| Formula | Space group | Case | Theory | ρλ figure of merit for c-axis transport [10⁻¹⁶ Ω m²] |
|---|---|---|---|---|
| MoPd5 | #189 | - | DFT-r2SCAN | 13.03 |
| CaAg3Ge | P4mm | - | r2SCAN+D3(BJ)-ATM | 14.75 |
| SrCuGa | #129 | on the lattice of SrRhGa | DFT-PBEsol | 43.08 |